compound; symmetry; case; theory; result
(001)-oriented Pd₈AuZn₂ surface; C2/m; 17.8 Å thin film; r2SCAN+SOC; mean density of states in a window of roughly ±0.2 eV centred on E_F 0.778 states/eV per atom
BaV₂O₅(SeO₃); Pnma; -; r²SCAN; "a-axis hole mass m_h,a 6.3 mₑ; b-axis hole effective mass 9.3 mₑ; c-axis hole effective mass 29 mₑ"
Y2Pd9Cu; P4/mmm; -; r²SCAN; "4d-projected local density of states at the Fermi level per eV per yttrium atom 0.53; 4d-projected local density of states at the Fermi level per eV per palladium atom 0.81; 3d-projected local density of states at the Fermi level per eV per copper atom 0.45"
Y₂Cu₄GaGe₃; P4̄m2; -; r²SCAN; "unscreened free-carrier plasma energy ħω_p 4.99 eV; smallest eigenvalue of the unscreened plasma frequency tensor 4.29 eV; lowest plasmon energy ħω_pl 15.27 eV; solar-weighted absorptance of an optically thick sample 42 %; VLT (10 nm film) 26 %; spectral width of the hyperbolic regime 0.00 eV"